DFT results

When VW4Si3 [I4/mcm] is calculated with r2SCAN meta-GGA, the excess of the states just below the Fermi level over those just above is 12 % and the density of states on the side that has fewer is 0.41 per eV per atom.